Calculated properties

K4SiSe2S2 [P21212], (011) surface by r²SCAN+rVV10 => E_vac − E_VBM 3.64 eV
RbMgCl3 [P63/mmc], (10-10) surface, ending in half a plane of Rb2Cl2 over 2 Cl, from the bulk band edges by HSE06 => E_vac − E_VBM 7.41 eV